DFT results

* NiIr₂ in C2/m, #12: r²SCAN mean atoms-in-molecules (AIM) charge on Ni 0.30 e, mean atoms-in-molecules (AIM) charge on Ir -0.15 e
* Ba₄FeIr₂O₁₀ in Cmc2₁, #36: r2SCAN+U mean atoms-in-molecules (AIM) charge on Ba 1.60 e, mean atoms-in-molecules (AIM) charge on Fe 1.81 e, mean atoms-in-molecules (AIM) charge on Ir 1.75 e, mean atoms-in-molecules (AIM) charge on O -1.17 e
* GaRhO3 in R-3: r²SCAN mean atoms-in-molecules (AIM) charge on Ga 1.98 e, mean atoms-in-molecules (AIM) charge on Rh 1.38 e, mean atoms-in-molecules (AIM) charge on O -1.12 e
* MgIrAs in Pnma: r²SCAN mean atoms-in-molecules (AIM) charge on Mg 1.65 e, mean atoms-in-molecules (AIM) charge on Ir -1.19 e, mean atoms-in-molecules (AIM) charge on As -0.47 e
* Na2HgSnI6 in R3: r2SCAN+rVV10 mean atoms-in-molecules (AIM) charge on Na 0.86 e, mean atoms-in-molecules (AIM) charge on Hg 0.48 e, mean atoms-in-molecules (AIM) charge on Sn 0.95 e, mean atoms-in-molecules (AIM) charge on I -0.53 e
* Cu5Zn7Ga in Imm2: r²SCAN mean atoms-in-molecules (AIM) charge on Cu -0.24 e, mean atoms-in-molecules (AIM) charge on Zn 0.14 e, mean atoms-in-molecules (AIM) charge on Ga 0.20 e
* V₄MnRu₅ in P4/mmm, #123: r²SCAN mean atoms-in-molecules (AIM) charge on V 1.14 e, mean atoms-in-molecules (AIM) charge on Mn 0.66 e, mean atoms-in-molecules (AIM) charge on Ru -1.04 e
* C₂₆H₂₄N₆O₄ in P-1, #2: r2SCAN+rVV10 mean atoms-in-molecules (AIM) charge on C 0.20 e, mean atoms-in-molecules (AIM) charge on H 0.19 e, mean atoms-in-molecules (AIM) charge on O -1.27 e, mean atoms-in-molecules (AIM) charge on N -0.75 e
* Y₆Ga₂S in P2₁/c, #14: r²SCAN mean atoms-in-molecules (AIM) charge on Y 1.15 e, mean atoms-in-molecules (AIM) charge on Ga -2.56 e, mean atoms-in-molecules (AIM) charge on S -1.76 e
* Li₃CuFe₂O₆ in C2/m, #12: r2SCAN+U mean atoms-in-molecules (AIM) charge on Li 0.90 e, mean atoms-in-molecules (AIM) charge on Cu 1.36 e, mean atoms-in-molecules (AIM) charge on Fe 1.88 e, mean atoms-in-molecules (AIM) charge on O -1.31 e
* lithium disilicate in Ccc2, #37: r²SCAN mean atoms-in-molecules (AIM) charge on Li 0.90 e, mean atoms-in-molecules (AIM) charge on Si 3.34 e, mean atoms-in-molecules (AIM) charge on O -1.69 e
* La₃RhAl in C2/m, #12: r²SCAN mean atoms-in-molecules (AIM) charge on La 0.98 e, mean atoms-in-molecules (AIM) charge on Rh -1.61 e, mean atoms-in-molecules (AIM) charge on Al -1.34 e
* CsUOSe₂ in P2₁/m, #11: r2SCAN+rVV10 mean atoms-in-molecules (AIM) charge on Cs 0.84 e, mean atoms-in-molecules (AIM) charge on U 2.27 e, mean atoms-in-molecules (AIM) charge on O -1.05 e, mean atoms-in-molecules (AIM) charge on Se -1.03 e
* SrZn2Br6 in C2/c: r2SCAN+rVV10 mean atoms-in-molecules (AIM) charge on Sr 1.60 e, mean atoms-in-molecules (AIM) charge on Zn 1.04 e, mean atoms-in-molecules (AIM) charge on Br -0.61 e
* NbWCrMn in F-43m: r²SCAN mean atoms-in-molecules (AIM) charge on Nb 0.83 e, mean atoms-in-molecules (AIM) charge on W -0.40 e, mean atoms-in-molecules (AIM) charge on Cr 0.00 e, mean atoms-in-molecules (AIM) charge on Mn -0.43 e
* Rb₆SeI₂Br₂ in C2/m, #12: r2SCAN+rVV10 mean atoms-in-molecules (AIM) charge on Rb 0.81 e, mean atoms-in-molecules (AIM) charge on Se -1.51 e, mean atoms-in-molecules (AIM) charge on I -0.84 e, mean atoms-in-molecules (AIM) charge on Br -0.85 e
* Li2BeB2O5 in C2/c: r²SCAN mean atoms-in-molecules (AIM) charge on Li 0.91 e, mean atoms-in-molecules (AIM) charge on Be 1.76 e, mean atoms-in-molecules (AIM) charge on B 2.42 e, mean atoms-in-molecules (AIM) charge on O -1.68 e
* Y₂CoZn in Amm2, #38: r²SCAN mean atoms-in-molecules (AIM) charge on Y 1.44 e, mean atoms-in-molecules (AIM) charge on Co -1.58 e, mean atoms-in-molecules (AIM) charge on Zn -1.31 e
* MgZrN2 in R-3m: r²SCAN mean atoms-in-molecules (AIM) charge on Mg 1.72 e, mean atoms-in-molecules (AIM) charge on Zr 2.32 e, mean atoms-in-molecules (AIM) charge on N -2.02 e
* LiIn₃Cl₆ in Fm-3m, #225: r2SCAN+rVV10 mean atoms-in-molecules (AIM) charge on Li 0.91 e, mean atoms-in-molecules (AIM) charge on In 1.15 e, mean atoms-in-molecules (AIM) charge on Cl -0.73 e
* CaGd₂B₁₀O₁₉ in C2, #5: r²SCAN mean atoms-in-molecules (AIM) charge on Ca 1.65 e, mean atoms-in-molecules (AIM) charge on Gd 2.29 e, mean atoms-in-molecules (AIM) charge on B 2.43 e, mean atoms-in-molecules (AIM) charge on O -1.61 e
* Tl₂WF₆ in P2₁/c, #14: r2SCAN+U mean atoms-in-molecules (AIM) charge on Tl 0.91 e, mean atoms-in-molecules (AIM) charge on W 2.72 e, mean atoms-in-molecules (AIM) charge on F -0.76 e
* TiCu₅Zn₆ in Immm, #71: r²SCAN mean atoms-in-molecules (AIM) charge on Ti 1.25 e, mean atoms-in-molecules (AIM) charge on Cu -0.26 e, mean atoms-in-molecules (AIM) charge on Zn 0.01 e
* La2RhGa12 in P4/nbm: r²SCAN mean atoms-in-molecules (AIM) charge on La 1.42 e, mean atoms-in-molecules (AIM) charge on Rh -1.07 e, mean atoms-in-molecules (AIM) charge on Ga -0.15 e